Computed values

r²SCAN+rVV10 with HSE06 band edges gives an Au(110)/ZnGa<sub>2</sub>O<sub>4</sub>(110) stack, lattice match 3 (remark: this method failed a lab check: a barrier's change between two metals on one substrate) an electron barrier of 1.40 eV and a hole barrier of 3.02 eV.
r²SCAN+rVV10 with HSE06 band edges gives a Ti<sub>2</sub>GaC(10-10)/monoclinic Al<sub>2</sub>O<sub>3</sub>(100) stack (remark: this method failed a lab check: a barrier's change between two metals on one substrate) an electron barrier of 1.44 eV and a hole barrier of 5.20 eV.
r²SCAN+rVV10 with HSE06 band edges predicts that Fm-3m TiN(100) on F-43m ErNiSb(110) (remark: this method failed a lab check: a barrier's change between two metals on one substrate; 4f levels left out) has an electron barrier of 0.354 eV and a hole barrier of 0.0431 eV.
r²SCAN+rVV10 with HSE06 band edges predicts that Ir(111) on a SrO-terminated SrTiO<sub>3</sub>(001) substrate (remark: the interface didn't stay intact) has an electron barrier of 1.72 eV.
r²SCAN+rVV10 with HSE06 band edges predicts that I41md NbAs(103) on Ia-3 Gd2O3(110) (remark: this method failed a lab check: a barrier's change between two metals on one substrate; 4f levels left out) has an electron barrier of 1.98 eV and a hole barrier of 3.41 eV.
r²SCAN+rVV10 with HSE06 band edges predicts that a TiSb<sub>2</sub>(112)/MgSiN<sub>2</sub>(010) stack (remark: this method failed a lab check: a barrier's change between two metals on one substrate) has an electron barrier of 2.81 eV and a hole barrier of 2.78 eV.
r²SCAN with HSE06 band edges gives a ScSi contact on InGaAs<sub>2</sub>(110) (remark: this method failed a lab check: a barrier's change between two contacts on one III–V crystal; this method failed a lab check: a barrier's change between two nitrides or other such compounds on Si or Ge) an electron barrier of -0.16 eV and a hole barrier of 0.68 eV.
r²SCAN+rVV10 with HSE06 band edges predicts that PdBi<sub>2</sub>/ML GeS (remark: this method failed a lab check: a barrier's change between two contacts, against spectra) has an electron barrier of 0.839 eV and a hole barrier of 1.56 eV.
r²SCAN+rVV10 with HSE06 band edges gives P4/nmm PaAs2(001) on P-4m2 Si3Ge(110) [diamond structure (100)] (remark: this method failed a lab check: a barrier's change between two metals on one substrate) an electron barrier of 0.682 eV and a hole barrier of 0.143 eV.
r2SCAN meta-GGA predicts that fluorine interstitial at the interface between CoSi<sub>2</sub>(001) and Si<sub>0.5</sub>Ge<sub>0.5</sub>(001) (1.62×10¹⁴ atoms/cm²) (remark: another sort of site lies lower; a lone dopant may differ; an idealized interface; this method failed its lab check) has an electron barrier of 0.34 eV and a hole barrier of 0.26 eV.
r²SCAN+rVV10 with HSE06 band edges predicts that a NdZn(100)/CuSbS<sub>2</sub>(001) stack (remark: this method failed a lab check: a barrier's change between two metals on one substrate; 4f levels left out) has an electron barrier of 0.57 eV and a hole barrier of 1.07 eV.
r²SCAN with HSE06 band edges gives a C<sub>49</sub>-TiSi<sub>2</sub> contact on Si(111), with interfacial H (remark: this method failed its lab check) an electron barrier of 0.48 eV and a hole barrier of 0.64 eV.
r²SCAN+rVV10 with HSE06 band edges gives Pbam Ru5Si3(010) on Pm-3m BaZrO3(100) (remark: this method failed a lab check: a barrier's change between two metals on one substrate) an electron barrier of 1.57 eV and a hole barrier of 3.11 eV.
r²SCAN with HSE06 band edges predicts that a Ta contact on GaP(001) (remark: this method failed a lab check: a barrier's change between two contacts on one III–V crystal; this method failed a lab check: a barrier's change between two nitrides or other such compounds on Si or Ge) has an electron barrier of 1.29 eV and a hole barrier of 0.942 eV.
r²SCAN+rVV10 with HSE06 band edges predicts that a FePt(001)/ZnGa<sub>2</sub>O<sub>4</sub>(100) stack (remark: this method failed a lab check: a barrier's change between two metals on one substrate) has an electron barrier of 0.959 eV and a hole barrier of 3.46 eV.
r²SCAN+rVV10 with HSE06 band edges predicts that a Nb<sub>5</sub>Si<sub>3</sub>(101)/Ta<sub>3</sub>N<sub>5</sub>(001) stack (remark: this method failed a lab check: a barrier's change between two metals on one substrate) has an electron barrier of 0.28 eV and a hole barrier of 1.96 eV.
r²SCAN+rVV10 with HSE06 band edges gives P42/mnm TaO2(100) on C2/c Nb2O5(100) (remark: this method failed a lab check: a barrier's change between two metals on one substrate) an electron barrier of 0.475 eV and a hole barrier of 3.63 eV.
r²SCAN+rVV10 with HSE06 band edges gives Pm-3m TmAu(110) on P63mc GaN(11-20) (remark: this method failed a lab check: a barrier's change between two metals on one substrate; 4f levels left out) an electron barrier of 1.16 eV and a hole barrier of 2.04 eV.
r²SCAN with hybrid band edges predicts that the amorphous Hf<sub>2</sub>La<sub>2</sub>O<sub>7</sub>/GaN heterojunction (remark: a learned potential made the glass; this method failed a lab check: barrier for electrons) has an electron barrier of 1.92 eV.
r²SCAN with HSE06 band edges gives a Re contact on Ga<sub>2</sub>AsP(001) (remark: this method failed a lab check: a barrier's change between two contacts on one III–V crystal; this method failed a lab check: a barrier's change between two nitrides or other such compounds on Si or Ge) an electron barrier of 0.996 eV and a hole barrier of 0.812 eV.
HSE06 hybrid DFT predicts that Se-for-Si substitution at the C49-TiSi<sub>2</sub>(131)//Si(111) interface (1.3×10¹⁴ atoms/cm²) (remark: a nearly equal site gives another shift; an idealized interface; the same calculation in r2SCAN failed its lab check) has an electron barrier of 0.42 eV and a hole barrier of 0.73 eV.
r²SCAN+rVV10 with HSE06 band edges gives a PdTe<sub>2</sub>(0001)/SnF<sub>4</sub>(001) stack (remark: this method failed a lab check: a barrier's change between two metals on one substrate) an electron barrier of 0.0663 eV and a hole barrier of 5.48 eV.
r²SCAN+rVV10 with HSE06 band edges gives P63/mmc Hf(0001) on Pm-3m SrMnO3(111) (remark: this method failed a lab check: a barrier's change between two metals on one substrate) an electron barrier of 0.03 eV and a hole barrier of 1.92 eV.
r²SCAN+rVV10 with HSE06 band edges gives a MgCu<sub>2</sub>(110)/BaSnO<sub>3</sub>(110) stack, lattice match 4 (remark: this method failed a lab check: a barrier's change between two metals on one substrate) an electron barrier of -0.367 eV and a hole barrier of 2.95 eV.
r²SCAN with hybrid band edges gives the amorphous TaYO<sub>4</sub>/GaSb heterojunction (remark: a learned potential made the glass; this method failed its lab check) an electron barrier of 1.841 eV and a hole barrier of 3.574 eV.
r²SCAN+rVV10 with HSE06 band edges predicts that TiN(001) on a Hf-terminated SrHfO<sub>3</sub>(010) substrate has an electron barrier of 1.56 eV.
r²SCAN with HSE06 band edges predicts that PdSn4 on 3C-SiC(110) (remark: this method failed its lab check) has an electron barrier of 0.63 eV and a hole barrier of 1.59 eV.
r²SCAN+rVV10 with HSE06 band edges gives a MoN(10-10)/SiGe(110) stack (remark: this method failed a lab check: a barrier's change between two metals on one substrate) an electron barrier of 0.56 eV and a hole barrier of 0.45 eV.
r²SCAN with hybrid band edges predicts that the amorphous B<sub>0.6</sub>Lu<sub>0.4</sub>O<sub>1.5</sub>/GaN heterojunction (remark: a learned potential made the glass; this method failed a lab check: barrier for electrons) has an electron barrier of 3.19 eV.
r²SCAN with HSE06 band edges gives a ScIn<sub>3</sub> contact on β-Ga<sub>2</sub>O<sub>3</sub>(001) (remark: this method failed its lab check) an electron barrier of -0.04 eV and a hole barrier of 4.23 eV.
r²SCAN+rVV10 with HSE06 band edges gives a Mo<sub>3</sub>B<sub>2</sub>(100)/AgCu<sub>2</sub>PS<sub>4</sub>(110) stack (remark: this method failed a lab check: a barrier's change between two metals on one substrate) an electron barrier of 1.90 eV and a hole barrier of 0.60 eV.
r²SCAN with HSE06 band edges gives Ca5Sb3 on GaN(000-1) (remark: this method failed its lab check) an electron barrier of 0.45 eV and a hole barrier of 2.70 eV.